First-principles data

Ca2PbCl6 [P-31c] by DFT (LDA) (remark: doubtful: it includes the strain energy of another functional's geometry) -> energy per atom referenced to the P-31m-ordered phase with 67% unlike pairs -0.662 meV per atom